{"formula": "Cs2MoBr6", "sg": "Fm-3m, #225", "xc": "PBEsol", "total spin moment [μB/formula unit]": 2.00}
{"formula": "YMn2B2", "sg": "I4/mmm, #139", "xc": "rVV10", "remark": "other calculations of this phase find no net moment", "total spin moment [μB/formula unit]": 1.49}
{"formula": "Li3Pd2Bi2", "sg": "R3m", "xc": "PBEsol", "total spin moment [μB/formula unit]": 0.00}
{"formula": "TaO2(NO3)", "sg": "P-1, #2", "xc": "r2SCAN+rVV10", "total spin moment [μB/formula unit]": 0.00}
{"formula": "InSbSe3", "sg": "R3m", "xc": "r2SCAN+rVV10", "total spin moment [μB/formula unit]": 0.00}
{"formula": "Hf9W4Se", "sg": "P63/mmc, #194", "xc": "r²SCAN", "total spin moment [μB/formula unit]": 0.00}
{"formula": "K2P3", "sg": "Fddd, #70", "xc": "LAK", "total spin moment [μB/formula unit]": 0.00}
{"formula": "KInZrBr6", "sg": "R3, #146", "xc": "r2SCAN+rVV10", "total spin moment [μB/formula unit]": 0.00}
{"formula": "PuNi5", "sg": "P6/mmm", "xc": "r²SCAN", "total spin moment [μB/formula unit]": 2.93}
{"formula": "Mn4PdCu", "sg": "P4/mmm, #123", "xc": "r²SCAN", "total spin moment [μB/formula unit]": 0.00}
{"formula": "Sc3Ir2In4", "sg": "P-6, #174", "xc": "r²SCAN", "total spin moment [μB/formula unit]": 0.26}
{"formula": "Tl5Pb", "sg": "Cmmm, #65", "xc": "r²SCAN", "total spin moment [μB/formula unit]": 0.00}
{"formula": "CuFeP2O7", "sg": "P1, #1", "xc": "r2SCAN+U", "total spin moment [μB/formula unit]": 0.00}
{"formula": "ZrB2", "sg": "Pm-3m, #221", "xc": "r²SCAN", "total spin moment [μB/formula unit]": 0.00}
{"formula": "VSn2", "sg": "P6422, #181", "xc": "r²SCAN", "remark": "another spin order may be lower", "total spin moment [μB/formula unit]": 1.00}
{"formula": "RhCo", "sg": "P-6m2, #187", "xc": "PBEsol", "total spin moment [μB/formula unit]": 2.30}
{"formula": "Nb4CoSi", "sg": "P4/mcc, #124", "xc": "r²SCAN", "total spin moment [μB/formula unit]": 0.00}
{"formula": "BeCO3", "sg": "C2221, #20", "xc": "r²SCAN", "total spin moment [μB/formula unit]": 0.00}
{"formula": "Mn3Te4", "sg": "R-3m, #166", "xc": "PBE", "remark": "another spin order may be lower", "total spin moment [μB/formula unit]": 4.58}
{"formula": "RuCoCuAl", "sg": "F-43m, #216", "xc": "PBEsol", "remark": "another spin order may be lower", "total spin moment [μB/formula unit]": 1.49}
{"formula": "Mg2PtO4", "sg": "P4322, #95", "xc": "r2SCAN+rVV10", "total spin moment [μB/formula unit]": 0.00}
{"formula": "BeAl2O4", "sg": "Fd-3m, #227", "xc": "r²SCAN", "total spin moment [μB/formula unit]": 0.00}
{"formula": "FeNi4", "sg": "Immm, #71", "xc": "SOGGA", "total spin moment [μB/formula unit]": 5.09}
{"formula": "NaTl2YCl6", "sg": "I4/m", "xc": "r²SCAN", "total spin moment [μB/formula unit]": 0.00}